Crystal & Symmetry & Method & Remark & K/G & Longitudinal sound velocity v$_{L}$ [km/s] & Speed of sound (transverse waves) [km/s] & Debye-averaged speed of sound [km/s] & Debye temperature [K] & Minimum lattice thermal conductivity [W/m-K] \\
\hline
tetragonal HfPtCu & I4mm & r2SCAN & metallic, and in good metals electrons carry most of the heat & 2.61 & 4.27 & 2.15 & 2.41 & 284 & 0.75 \\
orthorhombic SbO$_{2}$F & Pnna & r2SCAN & - & 2.15 & 4.43 & 2.37 & 2.65 & 327 & 0.88 \\
cubic La$_{6}$In$_{2}$NF & Fm$\bar{3}$m & r2SCAN+rVV10 & metallic, and in good metals electrons carry most of the heat & 1.72 & 4.06 & 2.33 & 2.58 & 258 & 0.54 \\
weberite-type Na$_{2}$ZnAlF$_{7}$ & - & r2SCAN & - & 1.87 & 5.93 & 3.32 & 3.69 & 481 & 1.3 \\